DFT results

r2SCAN run on WMo₂GaSi₅ (P1, no. 1) finished: formation enthalpy = -0.35 eV atom⁻¹
r2SCAN+U run on RaSrMn2O6 (P63/mmc) finished: formation enthalpy = -2.49 eV atom⁻¹
r2SCAN run on Pt₂Ge₅ (C2/c, no. 15) finished: formation enthalpy = -0.18 eV atom⁻¹
r2SCAN run on LaVO₄ (P4/nbm, no. 125) finished: formation enthalpy = -3.22 eV atom⁻¹
r2SCAN+rVV10 run on CdIn₄Br₆ (P4/mnc, no. 128) finished: formation enthalpy = -0.82 eV atom⁻¹
rev-vdW-DF2 run on Tm₂S₃ (Ia-3, no. 206) finished: formation enthalpy = -2.17 eV atom⁻¹
r2SCAN+rVV10 run on CmIBr2 (C2/m) finished: formation enthalpy = -1.84 eV atom⁻¹
LDA run on VHfS2Se2 (P-3m1) (remark: doubtful: it includes the strain energy of another functional's geometry) finished: formation enthalpy = -1.22 eV atom⁻¹
r2SCAN run on NiPt2Ag (R3m) finished: formation enthalpy = -0.08 eV atom⁻¹
r2SCAN run on La₄Se₃S₃ (P-1, no. 2), 2 + 2 superlattice finished: formation enthalpy = -2.37 eV atom⁻¹
r2SCAN run on Ac3InGa5O14 (P321) finished: formation enthalpy = -2.54 eV atom⁻¹
PBEsol run on Y₃As₂ (R-3m, no. 166) finished: formation enthalpy = -1.19 eV atom⁻¹
r2SCAN run on TaMo8 (I4/mmm) finished: formation enthalpy = -0.07 eV atom⁻¹
r2SCAN+U+rVV10 run on KCoMoCl₆ (C2, no. 5) finished: formation enthalpy = -1.44 eV atom⁻¹
r2SCAN+rVV10 run on Tl2GeO3 (Cmc21) finished: formation enthalpy = -1.35 eV atom⁻¹
r2SCAN+rVV10 run on C₂H₁₄N₆O₆P₂Zn (Fdd2, no. 43) finished: formation enthalpy = -0.87 eV atom⁻¹
PET-OMat-S (machine-learned potential) run on MnFe2Al3 (P4/mmm) finished: formation enthalpy = -0.32 eV atom⁻¹
MS-B86bl run on ZrTiCu (I4mm, no. 107) finished: formation enthalpy = -0.13 eV atom⁻¹
PBEsol run on Al4SbP3 (P21) finished: formation enthalpy = -0.30 eV atom⁻¹
PET-MAD-S 1.6 (machine-learned potential) run on V₆CN₅ (Amm2, no. 38) finished: formation enthalpy = -0.98 eV atom⁻¹
r2SCAN run on KUSiO5(OH) (P21) finished: formation enthalpy = -2.76 eV atom⁻¹
PBEsol run on Sr2Ca4TeSe5 (C2/m) (remark: doubtful: it relaxed to a cell whose proportions differ from the given one's by over 8%) finished: formation enthalpy = -1.98 eV atom⁻¹
r2SCAN run on Y2Pt6CuB (R-3m) finished: formation enthalpy = -0.87 eV atom⁻¹
r2SCAN run on Rh₂NbGa (I4/mmm, no. 139) finished: formation enthalpy = -0.69 eV atom⁻¹